DFT results

Ba2TaMoN5 [Cmc21], at 600 K
functional: r2SCAN
lattice thermal conductivity: 1.7 W/(m K)
isotopically pure lattice thermal conductivity: 1.7 W/(m K)
lattice thermal conductivity in 100 nm grains: 1.5 W/(m K)
lattice thermal diffusivity: 0.74 mm²/s
isochoric heat capacity: 2.29 MJ/(m³ K)
heat capacity weighted anharmonic linewidth percent of frequency: 5.5